DFT results

When V6IrSb (space group Pm-3) is calculated with r2SCAN, the volume-normalised absorption cross-section of a small spherical particle in water over 400–700 nm is 9.9 μm²/μm³ and the volume-normalised absorption cross-section of a small spherical particle in water over 700–1350 nm is 2.5 μm²/μm³.
When HfMg4N8Ti3 (space group P2/m, #10) is calculated with r2SCAN+rVV10, the magnetic moment per atom is 0.00 Bohr magnetons per atom.
We ran r2SCAN on Au11CaSn (space group C2/m, #12) and found that its (ρλ)_max (worst transport axis) is 20.5 ×10⁻¹⁶ Ω m².
When As4HfNi2Pd2TiZr (space group Pm, #6) is calculated with r2SCAN (remark: metallic, and in good metals electrons carry most of the heat), the Pugh ratio (K/G) is 2.32, the longitudinal speed of sound is 5.08 km/s, the transverse wave speed cT is 2.66 km/s, the Debye-averaged speed of sound is 2.97 km/s, the ΘD is 347 K and the minimum lattice thermal conductivity is 0.89 W m⁻¹ K⁻¹.
When LaCo2Ga2B (space group P4/mmm) is calculated with r2SCAN, the CIELAB lightness L* is 74, the CIELAB a* (+ red, − green) is 1, the b* coordinate in CIELAB colour space is 3 and the chroma C* is 3.
We ran r2SCAN+rVV10 with HSE06 band edges on the orthorhombic Ir2Si(100)/orthorhombic BaTiO3(100) interface (remark: this method failed a lab check: a barrier's change between two metals on one substrate) and found that its barrier height ΦBn is 0.574 eV and its barrier height ΦBp is 2.94 eV.
When Fe4Ni3 (space group I4/mmm, #139) is calculated with r2SCAN, the N(EF) is 0.94 per eV per atom.
We ran r2SCAN on La3Al3Si2 (space group Cmcm) and found that its N(EF) is 0.60 per eV per atom.
We ran r2SCAN on CaCu5-type Cu5Sr and found that its mean Bader charge on strontium atoms is 1.34 e and its mean Bader charge on copper atoms is -0.27 e.
We ran r2SCAN on Cu4Ge3Sr2Zn (space group P-4m2, #115) and found that its Ge 4p electron count per atom (filled states) is 3.7 and its mean energy of the filled germanium 4p states measured from the Fermi level is -2.66 eV.
We ran r2SCAN on CaO3Se (space group P2_1/m, #11) and found that its electron DOS mass mde is 3.5 mₑ, its CB effective density of states at room temperature is 1.6e+20 cm^-3, its energy separation to the next conduction band is 0.72 eV, its valence-band hole effective mass is 1.8 mₑ, its hole DOS effective mass is 7.1 mₑ and its effective density of states in the valence band at room temperature is 4.7e+20 cm^-3.
When Ti2NbPd (space group P4/mmm) is calculated with r2SCAN (remark: metallic, and in good metals electrons carry most of the heat), the Pugh ratio (K/G) is 2.88, the longitudinal speed of sound is 5.47 km/s, the transverse wave speed cT is 2.67 km/s, the Debye-averaged speed of sound is 3.00 km/s, the ΘD is 351 K and the minimum lattice thermal conductivity is 0.93 W m⁻¹ K⁻¹.
When rutile MoO2 (+1.2% [110]/[001] shear strain) is calculated with PBEsol, the DOS near EF (about ±0.2 eV) is 0.546 states/eV per atom, the spin polarisation near the Fermi level is 36.17 %, the maximum local spin moment is 1.198 μ_B, the strain-induced change in total energy is 0.502 meV atom⁻¹ and the σ_shear is 1.190 GPa.
When InMg2Pd4Sn (space group R-3m, #166) is calculated with r2SCAN, the Fermi-level DOS including spin-orbit effects is 0.32 per eV per atom.
We ran r2SCAN+SOC on BrIO2Sc2 (space group C2/m, #12) and found that its spin splitting of the valence band is 0.00 meV, its linear-in-k valence-band spin-splitting parameter is 0.00 eV Å, its conduction-band spin splitting is 0.00 meV and its spin-splitting strength α in the conduction band is 0.00 eV Å.
We ran r2SCAN on Mn(O2)2 (space group P2/m) and found that its shear modulus μ is 46.9 GPa, its Young's modulus of elasticity is 115 GPa, its Poisson's coefficient ν is 0.23, its crystal density is 3.81 g cm⁻³, its bulk modulus under hydrostatic loading is 69.8 GPa and its universal elastic anisotropy (AU) is 1.8.